Calculated properties

## CaRhCoP2 (space group I-4m2), neutral phosphorus on the rhodium site, supercell of 25 atoms
r2SCAN+rVV10 results
density of states within about 0.4 eV of the Fermi level: 0.422 states/eV per atom
spin polarisation near the Fermi level: 3.92 %
net spin moment of the cell: 5.239 μB
largest spin moment on one atom: 1.130 μB

## NiAuZn6 (space group P4/mmm)
r2SCAN results
density of states within about 0.4 eV of the Fermi level: 0.273 states/eV per atom

## Fe3PtNi4 (space group I4/mmm), substitutional cobalt impurity at the platinum site, 1 of 4 replaced
r2SCAN results
density of states within about 0.4 eV of the Fermi level: 0.559 states/eV per atom
spin polarisation near the Fermi level: -51.70 %
net spin moment of the cell: 50.65 μB
largest spin moment on one atom: 3.108 μB

## TiRhPdCu (space group Pmmm), neutral Ti-on-Cu antisite, 32-atom cell
HISS results
density of states within about 0.4 eV of the Fermi level: 0.313 states/eV per atom

## V6AlGe (space group Pm-3)
HSE06 results
density of states within about 0.4 eV of the Fermi level: 0.741 states/eV per atom
spin polarisation near the Fermi level: -41.78 %
largest spin moment on one atom: 0.373 μB

## Zr2SiGe3 (space group Amm2)
WC results
density of states within about 0.4 eV of the Fermi level: 0.772 states/eV per atom

## CaPtAl4 (space group Cmcm)
PBEsol results
density of states within about 0.4 eV of the Fermi level: 0.312 states/eV per atom
shear modulus (Hill average): 47.66 GPa
Young's modulus (Hill average): 120.2 GPa
Poisson's ratio (Hill average): 0.261
longitudinal speed of sound in a polycrystal: 5.358 km/s
transverse speed of sound in a polycrystal: 3.045 km/s

## Ta2W3Mo2 (space group C2/m), neutral Mo-on-W antisite (8-fold site), 28-atom cell
PBEsol results
density of states within about 0.4 eV of the Fermi level: 0.543 states/eV per atom